Computed values

According to r²SCAN, orthorhombic As2Li4P2Sr3 [No. 71] has a distance to the next valence band of 0.49 eV.

According to r²SCAN shifted to the HSE06 gap, tetragonal Na4O5Se [No. 79] has a refractive index at long wavelengths of 1.67, an electronic permittivity of 2.80, a refractive index at 589 nm of 1.70, a birefringence at long wavelengths of 0.116, a birefringence at 589 nm of 0.131 and a Abbe number of 31.